Simulation summary

trigonal TiGeMoS4 (space group No. 156) | r2SCAN+rVV10 | mass density 4.33 g/cm^3 | ΔE vs. competing phases 141 meV/atom | cohesive energy per atom 4.83 eV/atom | D(E_F) 0.33 per eV per atom
tetragonal BaPtSnSi2 (space group No. 107) | r²SCAN | average Bader charge of Ba 1.25 e | average Bader charge of Pt -1.47 e | average Bader charge of Sn -0.09 e | average Bader charge of Si 0.15 e